First-principles data

rhombohedral Sc$_4$Co$_2$Cu (space group R$\bar{3}$m, no. 166)
functional: DFT (PBEsol)
conventional cell volume (hexagonal axes, Z = 3): 353.8 Å³